Computed values

## VHP2O7 in P21, no. 4
r2SCAN+U results
hole effective mass along [100]: 3.4 m₀
b-axis hole effective mass: 6.1 m₀

## Zn2Mn2Nb2O9 in P-3c1, no. 165
r2SCAN+U results
basal-plane hole effective mass: 3.8 m₀
hole effective mass along [001]: 3.9 m₀

## Ca2AgTaO6 in P21/m, no. 11
r2SCAN meta-GGA results
m*h (∥ [10−1]): 0.64 m₀
m*h (∥ [101]): 3.6 m₀
b-axis hole effective mass: 17 m₀

## C16H24Br2N4O2S2 in P-1
r2SCAN+rVV10 results
hole effective mass along a direction 6° from [10−1]: 2.1 m₀
hole effective mass along a direction 6° from [101]: 3.0 m₀

## Rb3Na3MgBr8 in R-3m, no. 166
r2SCAN+rVV10 results
basal-plane hole effective mass: 3.6 m₀
hole effective mass along [001]: 7.9 m₀

## Ca3GeBr2 in Immm, no. 71
r2SCAN+rVV10 results
hole effective mass along [100]: 0.17 m₀
b-axis hole effective mass: 1.4 m₀
hole effective mass along [001]: 2.8 m₀

## TlMgTiCl6 in Cc, no. 9
r2SCAN+U+rVV10 results
b-axis hole effective mass: 6.2 m₀
hole effective mass mh* at 16° from [100]: 16 m₀

## Ba4PNI2 in P2/m
r2SCAN+rVV10 results
b-axis hole effective mass: 2.2 m₀
hole effective mass mh* at 8° from [100]: 5.5 m₀
hole eff. mass (8° from ab-plane normal): 21 m₀

## Y2TiMoO8 in I-4, no. 82
r2SCAN meta-GGA results
basal-plane hole effective mass: 3.5 m₀
hole effective mass along [001]: 6.2 m₀

## Na4Mg(SCN)6 in P-31c
r2SCAN meta-GGA results
basal-plane hole effective mass: 11 m₀
hole effective mass along [001]: 11 m₀

## C7H7IO in Pca21, no. 29
r2SCAN+rVV10 results
hole effective mass along [001]: 1.6 m₀
hole effective mass along [100]: 19 m₀
b-axis hole effective mass: 20 m₀

## Mg2IBr3 in P-3m1
r2SCAN+rVV10 results
basal-plane hole effective mass: 1.8 m₀
hole effective mass along [001]: 4.2 m₀